Simulation summary

We ran DFT (r2SCAN) on Hf1 O12 Tl2 U3 (R-3m) and found that its E(VB) − E(VB−1) is 0.05 eV.
When Cd1 F4 K1 Tl1 (I4mm) is calculated with DFT (r2SCAN), the E(VB) − E(VB−1) is 0.76 eV.
We ran DFT (r2SCAN) on F4 In1 Tl1 (C2/c) and found that its E(VB) − E(VB−1) is 1.07 eV.
We ran r2SCAN+rVV10 on Ba1 C2 F2 O6 Pb2 (R-3m) and found that its E(VB) − E(VB−1) is 0.05 eV.
When RaPbCl4 (P4/mmm) is calculated with r2SCAN+rVV10, the E(VB) − E(VB−1) is 0.42 eV.
We ran r2SCAN+rVV10 on Cs1 Er1 Hg1 S3 (Cmcm) and found that its E(VB) − E(VB−1) is 0.05 eV.
We ran r2SCAN+rVV10 on As1 Au1 Sr2 (Fm-3m) and found that its E(VB) − E(VB−1) is 1.00 eV.
We ran DFT (r2SCAN) on Cl6 Li2 Mg1 Sr1 (R3) and found that its E(VB) − E(VB−1) is 0.00 eV.
When Br2 Hg1 Pb1 (R-3m) is calculated with r2SCAN+rVV10, the E(VB) − E(VB−1) is 1.69 eV.
When Ba1 O11 P4 (P21/c) is calculated with DFT (r2SCAN), the E(VB) − E(VB−1) is 0.00 eV.
When C5H16CdCl2O9P2 (P-1) is calculated with r2SCAN+rVV10, the E(VB) − E(VB−1) is 0.02 eV.
When Ba2 Bi1 Lu1 O6 (R-3) is calculated with DFT (r2SCAN), the E(VB) − E(VB−1) is 0.00 eV.